SbAs in Pm-3m by PET-OMAD-S (machine-learned potential) → unit cell volume (2 atoms) 43.82 Å³
NbCo3Si4 in R3 by HSE06 → unit cell volume (hexagonal axes, 24 atoms) 291.3 Å³
CrTa$_{2}$S$_{6}$ in P-31m, trigonal by r2SCAN → unit cell volume (Z = 1) 173.2 Å³
Cs$_{6}$Au$_{4}$BrCl in I4/mmm, tetragonal by HSE06 → unit cell volume (24 atoms) 984.9 Å³, volume per atom 41.04 Å³
RbNaMg$_{2}$Sb$_{2}$ in P4mm, tetragonal by r2SCAN+rVV10 → unit cell volume 187.1 Å³, number of formula units Z 1
W$_{3}$MoS$_{4}$Se$_{4}$ in Pm, monoclinic by GFN1-xTB (tight binding) → unit cell volume (12 atoms) 216.1 Å³
Mg$_{2}$SiTe$_{4}$ in I-42m, tetragonal by GAM → unit cell volume (14 atoms) 511.9 Å³
Sc$_{6}$Bi$_{2}$As in P-62m, hexagonal by r2SCAN → unit cell volume (9 atoms) 206.1 Å³
TiPBr in P-6m2, hexagonal by r2SCAN+rVV10 → unit cell volume (Z = 2) 138.4 Å³
W$_{2}$Al$_{2}$S$_{5}$O$_{3}$ in Imm2, orthorhombic by r2SCAN → unit cell volume 369.1 Å³, number of atoms in the cell 24
ReP$_{2}$O$_{7}$ in P2$_{1}$, monoclinic by r2SCAN → unit cell volume 266.8 Å³, number of formula units Z 2
TiNb3S6 in P6322 by r2SCAN → unit cell volume (20 atoms) 364.4 Å³, volume per atom 18.22 Å³